formula & symmetry & method & modulus of the Ag atomic spin moment with SO coupling [μ_B] & modulus of the Cu atomic spin moment with SO coupling [μ_B] \\
\hline
orthorhombic AgCuO4Pt & Imma & r2SCAN+U & 0.15 & 0.55 \\